Computed values

1. pyrite FeS2 [Pa-3]: r2SCANh Θ$_D$ 740 K; vs experiment: Debye temperature = 645 K (pyrite, calorimetric)